Calculations on RbScPuBr6 (P-31c) with r2SCAN+rVV10 yield a net moment of 0.67 μB/atom.
Calculations on LaSrN4 (#5) with r²SCAN yield a field gradient Vzz (Sr) of 3.89 ×10²¹ V/m², a field gradient's asymmetry (Sr) of 0.39, a quadrupole coupling size (Sr) of 28.7 MHz, a highest NQR line (Sr) of 4.72 MHz, a field gradient Vzz (La) of 9.02 ×10²¹ V/m² and a field gradient's asymmetry (La) of 0.44.
Calculations on interstitial nickel paired with a substitutional gallium atom in Si-I with HSE (remark: at or just beyond a band edge in HSE06) yield a transition level above valence band (+1/0) of 0.00 eV and a transition level below conduction band (+1/0) of 1.15 eV.
With r²SCAN, we obtain for ordered Mn5Ge1.5Si1.5 (#189) a field gradient Vzz (Ge) of 8.73 ×10²¹ V/m², a field gradient's asymmetry (Ge) of 0.76, a quadrupole coupling size (Ge) of 41.4 MHz, a highest NQR line (Ge) of 6.56 MHz, a field gradient Vzz (Si) of 3.34 ×10²¹ V/m² and a field gradient's asymmetry (Si) of 0.82.